First-principles data

When trirutile zinc tantalate is calculated with r2SCAN, the highest polar longitudinal frequency is 881 cm-1.

When Ca substituting for Ba (Ca_Ba) (site 1 of 2) in Ba3 O9 Ru2 Sc1 (No. 164) (1 in every 6 substituted) is calculated with PBEsol, the density of states within about 0.4 eV of the Fermi level is 0.511 states/eV per atom, the net spin moment of the cell is 0.001 μB and the largest spin moment on one atom is 1.009 μB.

When the (010) surface plane of Au1 B1 Ge7 Ni16 Pt15 Si24 (No. 1) (spin-restricted) is calculated with r2SCAN, the surface energy is 1.21 J/m2.

We ran r2SCAN on Ga1 Ge1 Ir2 Sr1 (No. 129) and found that its permittivity at 633 nm (ε1) is -0.63 and its permittivity at 633 nm (ε2) is 21.

We ran r2SCAN on Ti5Si4 (P41212) (remark: metallic, and in good metals electrons carry most of the heat) and found that its bulk over shear modulus is 1.48, its longitudinal sound speed is 8.16 km/s, its transverse sound speed is 4.87 km/s, its mean sound speed is 5.39 km/s, its Debye temperature is 649 K and its minimum lattice thermal conductivity is 1.6 W/(m K).

We ran MACE-MPA-0+D3(BJ) (machine-learned potential) on Li1 Nb1 Os1 Si1 (No. 216) and found that its bulk modulus is 253 GPa.

When the neutral S vacancy (V_S) in Ba4 Bi2 S1 (No. 12) (28-atom host supercell, chemical potentials taken from the elemental phases) is calculated with PBEsol+D3(BJ) (remark: doubtful: it includes the strain energy of another functional's geometry), the formation energy is 4.60 eV.

We ran r²SCAN+rVV10 on C6H10O5 (P21) and found that its volume is 8.0 Å³/atom.

We ran PBEsol on Nb5 O18 Sr7 (No. 14) and found that its density is 5.63 g/cm³, its energy above competing phases is 31 meV/atom and its states at Fermi level is 0.21 per eV per atom.

When H1 Pa1 S2 (No. 160) is calculated with r²SCAN+rVV10, the layer electron affinity is 5.50 eV, the layer thickness between outermost nuclei is 3.27 Å, the layer strain when freed is 0.0 %, the layer spacing in the crystal is 6.27 Å and the shortest contact between layers is 3.71 Å.

We ran r2SCAN on CaRh3ZnGa (P-6m2) and found that its elastic constant (C11) is 177 GPa, its elastic constant (C12) is 103 GPa, its elastic constant (C13) is 105 GPa, its elastic constant (C33) is 265 GPa and its elastic constant (C44) is 63.5 GPa.

When Hf2 Mg1 O5 (No. 63) is calculated with r2SCAN, the quadrupole coupling size (Hf) is 776 MHz and the highest NQR line (Hf) is 158 MHz.

We ran r²SCAN+rVV10 on SnTe (tin(II) telluride) (No. 62) and found that its nearest neighbours (Sn–Te) is 2.94 Å.

When B3 Be1 Li1 O8 Sr2 (No. 14) is calculated with r2SCAN, the rms displacement along one axis at 298 K (Li) is 0.127 Å, the rms displacement along one axis at 298 K (Sr) is 0.091 Å, the rms displacement along one axis at 298 K (Be) is 0.088 Å, the rms displacement along one axis at 298 K (B) is 0.085 Å and the rms displacement along one axis at 298 K (O) is 0.103 Å.

When Al1 Fe2 O4 (No. 74) (transition: Néel) is calculated with r²SCAN+U fit to orders, the Curie-Weiss temperature by the fit to orders is 138 K.

When Ti1 W7 (No. 229) is calculated with PBEsol with spin–orbit coupling, the electron phonon coupling lambda is 0.17, the three lowest branches share of lambda is 14 %, the superconducting temperature is 0.00 K, the superconducting temperature anisotropic is 0.00 K, the Sommerfeld coefficient with phonon enhancement is 7.9 mJ/(K² mol of formula units) and the states of both spins at Fermi level is 0.36 per eV per atom.

When C4 Ca1 Cr4 (No. 87) is calculated with r²SCAN with spin–orbit coupling, the magnetic anisotropy constant is -0.49 MJ/m³, the magnetic anisotropy energy is -0.074 meV per magnetic atom and the spin magnetisation is 0.36 T.

When Co1 Cu1 Sn6 (No. 148) is calculated with r2SCAN, the volume is 23.1 Å³/atom.

When Co1 Pd1 Pt1 V1 (No. 119) is calculated with r2SCAN (remark: doubtful), the lattice constant a is 3.803 Å and the lattice constant c is 7.592 Å.

When As vacancy in Sr3AlAs3 (Cmce) (site 16g at 0.16 0.2 0.62) is calculated with HSE06 (remark: further charges may be stable), the transition level above valence band (+3/+2) is 0.11 eV, the transition level below conduction band (+3/+2) is 1.47 eV, the transition level above valence band (+2/+1) is 0.51 eV and the transition level below conduction band (+2/+1) is 1.08 eV.

When Ba1 Bi1 La1 Ni1 O6 (No. 1) is calculated with r²SCAN+U, the rms displacement at 298 K (Ba, a) is 0.079 Å, the rms displacement at 298 K (Ba, b) is 0.079 Å, the rms displacement at 298 K (Ba, c) is 0.078 Å, the rms displacement at 298 K (La, a) is 0.085 Å, the rms displacement at 298 K (La, b) is 0.087 Å and the rms displacement at 298 K (La, c) is 0.087 Å.

When the single-layer GaSe/Mg(0001) interface is calculated with r²SCAN+rVV10 with HSE06 band edges (remark: this method failed a lab check: a barrier's change between two contacts, against spectra), the electron barrier is 0.572 eV and the hole barrier is 2.42 eV.

We ran r2SCAN on Rh1 Te2 Ti6 (No. 189) and found that its states at the Fermi level is 0.80 per eV per atom.

When Ge5 Sb1 Y8 (No. 82) is calculated with r2SCAN, the volume is 25.3 Å³/atom.